| compound | space group | case | method | remark | result |
|---|---|---|---|---|---|
| monoclinic Mg$_2$Pt | C2/c | - | HISS | - | lowest ω$_{opt}$(Γ) (< 0 if imaginary) 70.77 cm-1 |
| tetragonal CuBiTe$_2$ | I-42d | - | SevenNet-0 (machine-learned potential) | - | bulk modulus 38 GPa |
| tetragonal Rb$_2$MnSnS$_4$ | I-42m | - | r²SCAN+rVV10 | doubtful: it includes the strain energy of another functional's geometry | formation energy per atom -1.17 eV/atom |
| monoclinic TaVFe$_2$Sb$_2$ | Pm | - | r2SCAN meta-GGA | - | atomic volume 16.8 Å³/atom |
| SrIn2Se4 | Fddd | Li on Sr's site, site 16f at 0.12 0.37 0.12, in the growth that favours it most | r²SCAN+rVV10 with HSE06 band edges | further charges may be stable | formation energy (E$_F$ = E$_g$/2) 0.78 eV |
| crystalline Pt$_3$Ti/a-HfSiO$_4$, with 7 interfacial O atoms per nm² | - | - | r²SCAN with HSE06 band edges | a learned potential made the glass; doubtful | hole Schottky barrier 2.673 eV |
| rhombohedral Y$_6$MoO$_{12}$ | R-3 | Y$_\text{i}$ defect | HSE06 hybrid DFT | further charges may be stable | zero-phonon energy for hole capture at a centre of charge +2 2.44 eV; Franck–Condon shift for hole capture at charge +2 0.99 eV; average phonon energy for hole capture in charge state +2 75 meV; S (Huang–Rhys, lower bound) for h⁺ capture at q = +2 13.2; classical energy barrier for hole capture by multiphonon emission at charge +2 0.53 eV; E$_{em}$ (radiative h⁺ capture, initial charge +2) 1.45 eV |
| rhombohedral YOF | R-3m | interstitial Fe, in the growth that favours it most | r²SCAN with HSE06 band edges | further charges may be stable | formation energy (E$_F$ = E$_g$/2) 3.46 eV |
| CaYMn2O6 | Pmn21 | - | r²SCAN+U | - | stiffness coefficient c$_{44}$ 54.6 GPa; stiffness coefficient c$_{55}$ 95.7 GPa; stiffness coefficient c$_{66}$ 116 GPa |
| Ag2O3 | Fdd2 | Tm at the Ag position | r²SCAN with HSE06 band edges | - | zero-phonon energy for hole capture at a centre of charge 0 0.96 eV; Franck–Condon shift for hole capture at charge 0 0.15 eV; E$_{em}$ (radiative h⁺ capture, initial charge 0) 0.81 eV |
| orthorhombic Na$_2$B$_{29}$ | Imm2 | - | r2SCAN meta-GGA | - | plasma energy 1.95 eV; square root of the mean-square Fermi velocity 3.43 ×10⁵ m/s; λ × ρ$_0$ 46.6 ×10⁻¹⁶ Ω m²; lowest Drude plasma frequency 1.51 eV; plasma frequency along the direction where it is highest 2.46 eV; figure of merit ρλ along the optimal transport axis 32.4 ×10⁻¹⁶ Ω m² |
| monoclinic SrZrSiO$_5$ | C2/c | - | r²SCAN shifted to the HSE06 gap | - | zero-frequency electronic refractive index 1.80; clamped-ion dielectric permittivity ε(∞) 3.23; refractive index at 589 nm 1.82; double refraction at long wavelengths 0.077; optical anisotropy Δn (589 nm) 0.083; Abbe number 48 |
| trigonal bismuth sulfide bromide | P3m1 | - | PET-OMat-S+D3(BJ) (machine-learned potential) | - | direction-averaged lattice contribution to the thermal conductivity at 300 K 2.975 W/(m·K); κ$_{lat}$ ⊥ c at 300 K 4.090 W/(m·K); phonon thermal conductivity along the c-axis at 300 K 0.745 W/(m·K); direction-averaged lattice contribution to the thermal conductivity at 300 K with every element isotopically pure 2.988 W/(m·K) |
| Cs3MnWO8 | R3m | temperature: 300 | Boltzmann equation in PET-MAD, on a structure that the potential relaxed and DFT didn't | - | average phonon linewidth-to-frequency ratio at 300 K from the Boltzmann transport equation with a machine-learned interatomic potential 42.69 % |
| monoclinic CaAlSiO$_4$F | C2/c | H$_\text{i}$ defect | r²SCAN with HSE06 band edges | - | transition level (+1/-1) above E$_v$ 4.66 eV; transition level (+1/-1) below E$_c$ 2.61 eV |
| tetragonal FeAl$_5$ | I4/mcm | - | r2SCAN meta-GGA | metallic, and in good metals electrons carry most of the heat | bulk-to-shear modulus ratio 1.79; speed of sound (longitudinal) 7.05 km/s; S-wave velocity V$_S$ 3.99 km/s; Debye velocity 4.43 km/s; Debye temperature (Θ$_D$) 527 K; theoretical minimum κ$_L$ 1.3 W/(m·K) |